- tetragonal TiFe4Si3 (space group P4/mmm): r2SCAN meta-GGA cell volume V (8 atoms) 85.52 Å³, volume per atom 10.69 Å³
- K (space group Fm-3m): DFT (PBEsol) (remark: doubtful) cell volume V (4 atoms) 284.1 Å³
- tetragonal PdNiSi (space group P4/nmm): BEEF-vdW cell volume V (Z = 2) 78.30 Å³, volume per atom 13.05 Å³
- FeCo2Ni (space group P2/m): DFT-LDA cell volume V (4 atoms) 40.77 Å³, volume per atom 10.19 Å³
- Hg8S3Se4Te (space group P4/mmm): PET-MAD-S 1.6 (machine-learned potential) cell volume V 378.9 Å³, number of formula units Z 1, volume per atom 23.68 Å³
- NaTlS2 (space group R-3m): PBEsol+D3 cell volume V (hexagonal axes, 12 atoms) 254.9 Å³
- tetragonal Na2CdSiS4 (space group I-42m): PET-MAD-S 1.6 (machine-learned potential) cell volume V (Z = 2) 386.5 Å³
- cubic Cs2CdSnBr6 (space group Fm-3m): r²SCAN+rVV10 cell volume V 1432 Å³, number of atoms in the cell 40